Formula & Space group & Theory & Bandgap (r2SCAN, SOC not included) [eV] \\
\hline
FrRbAu4P2 & I-4m2 & DFT (r2SCAN) & 1.30 \\